Simulation summary

r2SCAN+rVV10 gives C10H16Br2N2Ni (P-1) a conventional cell volume (62 atoms) of 627.4 Å³.
r2SCANh gives Bi12Sr8O25 (Pmm2) a unit cell volume of 817.2 Å³ and a number of formula units Z of 1.
DFT-LDA predicts that AlPS2Se2 (C2) has a unit-cell volume of 272.3 Å³ and a number of formula units Z of 2.
r²SCAN predicts that LaVMn2 (R-3m) has a unit cell volume (hexagonal axes, 36 atoms) of 726.1 Å³.
r2SCAN+rVV10 predicts that Sn2In9Tl (P6/mmm) has a unit cell volume (Z = 1) of 318.1 Å³.
GGA-PBEsol predicts that ZnNbTi (Imm2) has a volume of the unit cell (Z = 2) of 95.75 Å³.
MACE-MPA-0 (machine-learned potential) gives ordered Sn0.4Ge0.6S (C2/m) a cell volume (20 atoms) of 445.4 Å³ and a volume per atom of 22.27 Å³.
r2SCAN+rVV10 gives CBi2 (P-3m1) a cell volume (Z = 6) of 493.4 Å³.